Calculated properties

We ran r2SCAN on intermetallic La$_2$ZnIn$_8$ (No. 123) and found that its interband imaginary permittivity ε″ at 3 eV is 9.5 and its interband imaginary permittivity ε″ at 5 eV is 5.6.